Simulation summary

With r2SCAN+rVV10, we obtain for USr2K3Se6 (No. 12) a K 3p orbital occupancy per atom of 6.0, a band center ε_3p − E_VBM of occupied K states of -13.02 eV, a U 6d orbital occupancy per atom of 2.6, a U 5f orbital occupancy per atom of 2.8, a band center ε_5f − E_VBM of occupied U states of -0.53 eV and a Se 4p orbital occupancy per atom of 5.0.

With DFT-r2SCAN, we obtain for CeCu2Ge2 (I4/mmm) a Ge 4s orbital occupancy per atom of 1.4, an occupied Ge 4s band center relative to the Fermi level of -9.10 eV, a Ge 4p orbital occupancy per atom of 3.1 and an occupied Ge 4p band center relative to the Fermi level of -3.25 eV.

With DFT-r2SCAN, we obtain for Sc8AsP3Se4 (No. 166) a Sc 3d orbital occupancy per atom of 1.9, an occupied Sc 3d band center relative to the Fermi level of -3.29 eV, an As 4s orbital occupancy per atom of 1.6, an occupied As 4s band center relative to the Fermi level of -11.67 eV, an As 4p orbital occupancy per atom of 4.1 and an occupied As 4p band center relative to the Fermi level of -3.45 eV.

With DFT-r2SCAN, we obtain for RhFe3Sb8 (No. 10) a Sb 5p orbital occupancy per atom of 3.3 and an occupied Sb 5p band center relative to the Fermi level of -3.18 eV.